We ran r²SCAN on MgRu [P4/mmm, tetragonal] and found that its cell volume is 31.40 Å³ and its number of formula units Z is 1.